1. Pb2O3 (Cmcm): r2SCAN+rVV10 electron band mass 0.53 m_0
2. orthorhombic KSnH (Ama2, no. 40): MN15-L electron band mass 0.44 m_0